According to r²SCAN, hydrogen at an interstitial site in trigonal Al1 Ga2 Pt2 (P3̄m1, No. 164) has a H–host binding energy for a single guest atom of -0.89 eV, a ΔV on adding one H atom of 4.0 Å^3 and a change in total magnetization of the cell upon insertion of one H atom of 0.00 μB.